DFT results

r²SCAN+rVV10 predicts that ordered Hf₀.₅Zr₀.₅S₃ (Pm) (T/K = 300) has a median free path ℓ of the phonons that carry heat of 76 nm, a median vg (heat carriers) of 2.6 km/s and a median lifetime of heat-carrying phonons of 27 ps.
r2SCAN predicts that Cu₂GaAlSe₂S₂ (C2) (T/K = 600) has a median free path ℓ of the phonons that carry heat of 75 nm, a median vg (heat carriers) of 2.6 km/s and a median lifetime of heat-carrying phonons of 23 ps.
r²SCAN+rVV10 gives Au2SeS (Cm) (at 600 K) a median free path ℓ of the phonons that carry heat of 18 nm, a median vg (heat carriers) of 1.5 km/s and a median lifetime of heat-carrying phonons of 12 ps.
r2SCAN predicts that BaGe(BO₃)₂ (R3̄) (T/K = 600) has a median free path ℓ of the phonons that carry heat of 13 nm, a median vg (heat carriers) of 3.1 km/s and a median lifetime of heat-carrying phonons of 5.1 ps.
r2SCAN gives AgSO₄ (P1̄) (T/K = 300) a median free path ℓ of the phonons that carry heat of 13 nm and a median vg (heat carriers) of 2.5 km/s.
r2SCAN predicts that Pb₃P₄O₁₃ (P1̄) (T/K = 300) has a median free path ℓ of the phonons that carry heat of 8.7 nm, a median vg (heat carriers) of 1.7 km/s and a median lifetime of heat-carrying phonons of 4.7 ps.
r2SCAN predicts that TlBS2 (R-3m) (at 600 K) has a median free path ℓ of the phonons that carry heat of 1.4 nm, a median vg (heat carriers) of 1.5 km/s and a median lifetime of heat-carrying phonons of 1.0 ps.
r²SCAN+rVV10 gives Mn₂Ga₂Se₅ (manganese gallium selenide) (P3̄m1) (T/K = 300) a median free path ℓ of the phonons that carry heat of 21 nm, a median vg (heat carriers) of 1.9 km/s and a median lifetime of heat-carrying phonons of 11 ps.
r2SCAN predicts that Dy2Ru2O7 (Fd-3m) (at 300 K) has a median free path ℓ of the phonons that carry heat of 83 nm, a median vg (heat carriers) of 3.2 km/s and a median lifetime of heat-carrying phonons of 23 ps.
r2SCAN predicts that fergusonite LuNbO₄ (T/K = 600) has a median free path ℓ of the phonons that carry heat of 7.1 nm, a median vg (heat carriers) of 2.8 km/s and a median lifetime of heat-carrying phonons of 2.3 ps.
r²SCAN+rVV10 predicts that IrSF (R3m) (T/K = 600) has a median free path ℓ of the phonons that carry heat of 40 nm, a median vg (heat carriers) of 2.9 km/s and a median lifetime of heat-carrying phonons of 13 ps.
r2SCAN predicts that Ba₂Mg(BO₃)₂ (R3̄m) (T/K = 300) has a median free path ℓ of the phonons that carry heat of 9.0 nm, a median vg (heat carriers) of 2.5 km/s and a median lifetime of heat-carrying phonons of 3.5 ps.
r²SCAN+rVV10 predicts that Nb₃Te₄ (niobium telluride) (P6₃/m) (T/K = 300) has a median free path ℓ of the phonons that carry heat of 37 nm, a median vg (heat carriers) of 2.0 km/s and a median lifetime of heat-carrying phonons of 19 ps.
r2SCAN predicts that AgWSbO₆ (P3̄1c) (T/K = 300) has a median free path ℓ of the phonons that carry heat of 8.4 nm, a median vg (heat carriers) of 2.2 km/s and a median lifetime of heat-carrying phonons of 5.4 ps.
r²SCAN+U gives BaMnP₂O₇ (P2₁/c) (T/K = 300) a median free path ℓ of the phonons that carry heat of 17 nm, a median vg (heat carriers) of 2.5 km/s and a median lifetime of heat-carrying phonons of 6.7 ps.
r2SCAN predicts that Y₄C₇ (yttrium carbide) (P2₁/c) (T/K = 300) has a median free path ℓ of the phonons that carry heat of 41 nm, a median vg (heat carriers) of 3.1 km/s and a median lifetime of heat-carrying phonons of 14 ps.
r²SCAN+rVV10 gives Rb₂MnCrS₄ (rubidium manganese chromium sulfide) (Fddd) (T/K = 300) a median free path ℓ of the phonons that carry heat of 4.6 nm, a median vg (heat carriers) of 1.8 km/s and a median lifetime of heat-carrying phonons of 2.3 ps.
r2SCAN predicts that Zr₅Ge₃ (zirconium germanide) (P6₃/mcm) (T/K = 600) has a median free path ℓ of the phonons that carry heat of 21 nm, a median vg (heat carriers) of 2.7 km/s and a median lifetime of heat-carrying phonons of 8.4 ps.
r²SCAN+U gives SrNi(SeO4)2 (R-3) (at 300 K) a median free path ℓ of the phonons that carry heat of 6.0 nm, a median vg (heat carriers) of 2.1 km/s and a median lifetime of heat-carrying phonons of 2.4 ps.
r²SCAN+rVV10 predicts that CdInPS (R3m) (at 600 K) has a median free path ℓ of the phonons that carry heat of 68 nm, a median vg (heat carriers) of 2.2 km/s and a median lifetime of heat-carrying phonons of 30 ps.
r²SCAN+rVV10 predicts that MgSb₂F₁₂ (P1̄) (T/K = 300) has a median free path ℓ of the phonons that carry heat of 10 nm, a median vg (heat carriers) of 2.0 km/s and a median lifetime of heat-carrying phonons of 5.0 ps.
r²SCAN+rVV10 gives BiIn₂Te₄ (bismuth indium telluride) (P4/nnc) (T/K = 600) a median free path ℓ of the phonons that carry heat of 24 nm, a median vg (heat carriers) of 1.3 km/s and a median lifetime of heat-carrying phonons of 20 ps.
r2SCAN predicts that Lu₆RuO₁₂ (lutetium ruthenium oxide) (R3̄) (T/K = 600) has a median free path ℓ of the phonons that carry heat of 15 nm, a median vg (heat carriers) of 2.5 km/s and a median lifetime of heat-carrying phonons of 4.2 ps.
r2SCAN predicts that Cd₂OSe (Cmc2₁) (T/K = 300) has a median free path ℓ of the phonons that carry heat of 10 nm, a median vg (heat carriers) of 1.5 km/s and a median lifetime of heat-carrying phonons of 6.4 ps.